Simulation summary

Formula  Space group  System  Functional  Remark  Result
ZrAuBa2S5  No. 36  -  r2SCAN+rVV10  -  sulfur 3p band centre (filled states only, Fermi level at zero) -2.48 eV
GeSeS  No. 25  negative charge carriers (e⁻)  r2SCAN+SOC  The undoped crystal's own electrons and holes change the coefficient by 10 μV/K or more up to 10¹⁹ per cm³ at 600 K and up to 10¹⁹ at 900 K, and the second set's often at heavier doping and lower temperature too. Those values hang on the gap, and on giving electrons and holes the same relaxation time. r2SCAN usually makes a gap too narrow. HSE06 gives these bands a gap of 0.92 eV  thermopower S with 1e+18 carriers/cm³ at 900 K -101 uV/K; thermopower S with 1e+19 carriers/cm³ at 900 K -163 uV/K; thermopower S with 1e+20 carriers/cm³ at 900 K -204 uV/K; thermopower S with 1e+21 carriers/cm³ at 900 K -92 uV/K
AgPdZr  No. 194  -  EAM (force field)  -  C44 8.56 GPa; Hill-averaged Poisson ratio 0.427; longitudinal acoustic velocity (polycrystalline average) 4.373 km s⁻¹; vt (polycrystal) 1.557 km s⁻¹; Debye temperature (elastic) 198.4 K
CuHg4  No. 139  -  HSE12  -  calculated band gap 0.00 eV